Calculated properties

Within PET-MAD-S 1.6 (machine-learned potential), SrCaMg4In2Sn2 (space group No. 38) is found to have a cell volume V of 547.4 Å³ and a number of atoms in the cell of 20.